{"formula": "NaLuO₂", "sg": "#194", "xc": "DFT-HSE06", "volume [Å³/atom]": 13.4}
{"formula": "Ti₃Ru₄Ge", "sg": "#229", "xc": "DFT-r2SCAN", "volume [Å³/atom]": 14.1}